Simulation summary

Within isotropic Eliashberg theory in r²SCAN, orthorhombic SrTc$_{2}$Ge$_{2}$ in Imma is found to have a r2SCAN-based critical temperature within the isotropic Migdal–Eliashberg formalism of 0.9 K.